Simulation summary

tetragonal Zn<sub>2</sub>SiTe<sub>4</sub> (space group #121) by r2SCAN and r2SCAN+rVV10 -> high-frequency relative permittivity 8.23, ionic dielectric constant ε<sub>ion</sub> 2.21, refraction index 2.87, birefringence 0.044, below-gap reflectance 0.233, electronic polarizability 35.2 Å³ per formula unit
ZrMo2CN2 (space group Imm2) by PET-OMat-S (machine-learned potential) -> lowest zone-centre optic mode frequency (negative when imaginary) -123.2 cm⁻¹
orthorhombic Tl<sub>2</sub>PbPaCl<sub>8</sub> (space group #47) by r2SCAN+rVV10 -> energy separation to the next valence band of the same spin 1.41 eV
rhombohedral Pb<sub>4</sub>InSb<sub>3</sub>O<sub>13</sub> (space group #160) by r2SCAN meta-GGA -> shortest Sb–O bond length 1.95 Å, shortest In–O bond length 2.15 Å, shortest Pb–O bond length 2.27 Å
tetragonal ZrTiBi (space group #129) by r2SCAN meta-GGA -> mean local plus induced spin moment per Ti atom 0.36 μB
CoRhTe4 (space group P2/m) by r2SCAN+rVV10 -> Drude plasma frequency 4.40 eV, √⟨v_F²⟩ 6.02 ×10⁵ m/s, λ × ρ<sub>0</sub> 16.2 ×10⁻¹⁶ Ω m², minimum plasma frequency 3.33 eV, largest principal value of ω<sub>p</sub> 4.95 eV, resistivity × MFP along the best axis 12.8 ×10⁻¹⁶ Ω m²
trigonal YHgO<sub>6</sub>I (space group #149), using the AcHgO<sub>6</sub>I cell parameters by r2SCAN meta-GGA -> lowest zone-centre optic mode frequency (negative when imaginary) 36.44 cm⁻¹, one-third of the trace of the high-frequency dielectric tensor 4.107, long-wavelength refractive index n<sub>∞</sub> averaged over polarisation directions 2.027
tetragonal Ta<sub>4</sub>Ir<sub>5</sub>Sb<sub>5</sub> (space group #82), hole carriers by HSE06 + spin-orbit coupling -> Seebeck coefficient α for a doping density of 1e+18/cm³ at 300 K 613 uV/K, Seebeck coefficient α for a doping density of 1e+19/cm³ at 300 K 415 uV/K, Seebeck coefficient α for a doping density of 1e+20/cm³ at 300 K 222 uV/K, Seebeck coefficient α for a doping density of 1e+21/cm³ at 300 K 58 uV/K